DFT results

Q: What does r²SCAN give for HfFeIr in Imma?
A: The Hf-projected spin moment magnitude from a calculation with spin-orbit coupling is 0.19 μ_B, the Fe-projected spin moment magnitude from a calculation with spin-orbit coupling is 2.75 μ_B, the Ir-projected spin moment magnitude from a calculation with spin-orbit coupling is 0.26 μ_B and the total spin magnetic moment with spin-orbit coupling is 2.63 μB per formula unit.

Q: What does HSE06 + SOC give for electrons in Mg5Te4S in I-4m2?
A: The thermoelectric power at 300 K and a carrier density of 1e+18 cm⁻³ is -314 uV/K, the thermoelectric power at 300 K and a carrier density of 1e+19 cm⁻³ is -137 uV/K and the thermoelectric power at 300 K and a carrier density of 1e+20 cm⁻³ is -36 uV/K.